First-principles data

HoVO3 in Pnma; r2SCAN+U; heat capacity at 50 K and constant volume: 14.0 J/(mol K); heat capacity at 100 K and constant volume: 37.0 J/(mol K); heat capacity at 200 K and constant volume: 76.0 J/(mol K); heat capacity at 298 K and constant volume: 96.5 J/(mol K); heat capacity at 600 K and constant volume: 116.5 J/(mol K); heat capacity at 1000 K and constant volume: 121.5 J/(mol K)
LiAcMgPt2 in I-4m2, #119; r²SCAN; E_hull: 0.0 meV/atom; cohesive energy per atom: 4.55 eV/atom; DOS at EF: 0.42 per eV per atom; bare Sommerfeld coefficient: 4.90 mJ/(mol K²); calculated density: 10.19 g/cm3; spin-orbit-corrected formation energy per atom: -0.886 eV/atom
Cu5Au7Sn in Imm2; r²SCAN; E_hull: 71 meV/atom; cohesive energy per atom: 3.58 eV/atom; DOS at EF: 0.28 per eV per atom; bare Sommerfeld coefficient: 8.5 mJ/(mol K²); calculated density: 14.36 g/cm3; spin-orbit-corrected formation energy per atom: 0.005 eV/atom
Ba4Pt2Br in R-3m, #166; r2SCAN+rVV10, harmonic, at constant volume; r2SCAN harmonic phonon heat capacity at 298 K: 172.9 J/(mol K)
RuCo2NiGe2 in P3m1, #156; PBEsol+DMFT; Sommerfeld constant: 27.936 mJ/(mol K²)
CeRu4Sn6 in I-42m; r²SCAN; E_hull: 0.0 meV/atom; cohesive energy per atom: 4.79 eV/atom; DOS at EF: 0.46 per eV per atom; bare Sommerfeld coefficient: 11.8 mJ/(mol K²); calculated density: 8.96 g/cm3; spin-orbit-corrected formation energy per atom: -0.355 eV/atom
NbNi8Pt3 in P3m1; r²SCAN; E_hull: 81 meV/atom; cohesive energy per atom: 5.22 eV/atom; DOS at EF: 0.81 per eV per atom; bare Sommerfeld coefficient: 22.9 mJ/(mol K²); calculated density: 13.08 g/cm3; spin-orbit-corrected formation energy per atom: -0.163 eV/atom
RhAg2F8(100) slab in C2/m, #12, 9.6 Å thin film; PBEsol+DMFT; Sommerfeld constant: 43.19 mJ/(mol K²)
CoZn7 in Fm-3m; r²SCAN; E_hull: 74 meV/atom; cohesive energy per atom: 1.87 eV/atom; DOS at EF: 0.39 per eV per atom; bare Sommerfeld coefficient: 7.28 mJ/(mol K²); calculated density: 8.08 g/cm3
V2Ni3(001) slab in Cmcm, #63, 6.1 Å thin film; PBEsol+DMFT; Sommerfeld constant: 36.050 mJ/(mol K²)
Pd2Ni3GeSi3(010) slab in Amm2, #38, 16.1 Å thin film; PBEsol+DMFT; Sommerfeld constant: 10.314 mJ/(mol K²)
Mg3MoO6 in R3, #146; r²SCAN; heat capacity at 50 K and constant volume: 13 J/(mol K); heat capacity at 100 K and constant volume: 57 J/(mol K); heat capacity at 200 K and constant volume: 139 J/(mol K); heat capacity at 298 K and constant volume: 183 J/(mol K); heat capacity at 600 K and constant volume: 229 J/(mol K); heat capacity at 1000 K and constant volume: 242 J/(mol K)